Computed values

Compound & Space group & Case & measured & Functional & Remark & Result \\
\hline
rock-salt DyS & - & - & - & r2SCAN meta-GGA & - & elastic constant (C11) 262 GPa; elastic constant (C12) 28.3 GPa; elastic constant (C44) 25.0 GPa \\
Ti$_5$Al$_2$C$_3$(0001) [R$\bar{3}$m] on Bi$_2$Se$_3$(0001) [R$\bar{3}$m] & - & - & - & r2SCAN+rVV10 & - & shortest distance across 2.51 Å; interface dipole -0.71 eV \\
ZrPtZn & Cmcm & - & - & HSE06 hybrid DFT & - & lowest optical phonon at the zone centre (negative if imaginary) 69.29 cm⁻¹ \\
KNa2In3Cl6 & C2/m & - & - & r2SCAN+rVV10 shifted to the HSE06 gap & - & refractive index at 589 nm (at 34° from a) 2.01; refractive index at 589 nm (along b) 2.04; refractive index at 589 nm (at 50° from c) 2.04 \\
CaCu$_2$O$_4$ & I4$_1$/a & $\mathrm{V_{Cu}}$ & - & r2SCAN with HSE06 band edges & further charges may be stable & emission width at 300 K (electron capture at charge +2) 0.27 eV \\
GaS & C2/m & - & GaS (P63/mmc): density 3.864 g/cm³; GaS (hexagonal layered, P63/mmc): smallest direct gap 3.1 eV & HSE06+D3 & - & theoretical least direct gap 2.67 eV; density 4.04 g/cm³; energy above competing phases 32 meV/atom \\
Ba$_3$Ge$_2$N$_2$ & P2$_1$/m & - & - & r2SCAN+rVV10 & - & mean phonon frequency (Ba) 93 cm-1; mean phonon frequency (Ge) 156 cm-1; mean phonon frequency (N) 358 cm-1 \\
Cu$_3$Nb$_2$O$_8$ & P$\bar{1}$ & at a temperature of 300 K & - & r2SCAN meta-GGA & - & median free path (heat carriers) 40 nm; median speed (heat carriers) 2.9 km/s; median lifetime (heat carriers) 12 ps \\
InGeTaO6 & P-31c & electrons & - & r2SCAN + SOC & - & highest power factor over relaxation time (300 K) 8.3 ×10¹⁰ W/(m K² s); highest power factor over relaxation time (600 K) 26 ×10¹⁰ W/(m K² s); highest power factor over relaxation time (900 K) 40 ×10¹⁰ W/(m K² s) \\
Y$_3$Rh$_2$Ge$_3$ & Cmcm & - & - & r2SCAN meta-GGA & - & states at the Fermi level per eV per atom of its element (Y 4d) 0.41; states at the Fermi level per eV per atom of its element (Rh 4d) 0.48; states at the Fermi level per eV per atom of its element (Ge 4s) 0.015; states at the Fermi level per eV per atom of its element (Ge 4p) 0.30 \\
Ba2CuO3 & Immm & - & - & r2SCAN meta-GGA & - & smallest cell that fits SrTiO3(001) within 2% 107 Å²; strain at the best simple match to SrTiO3(001) 4.8 % \\
MoS$_2$(0001) [R3m] on CdSe(111)A [F$\bar{4}$3m] & - & - & - & r2SCAN+rVV10 & - & work of separation 0.33 J/m²; shortest distance across 3.19 Å; interface dipole -0.10 eV \\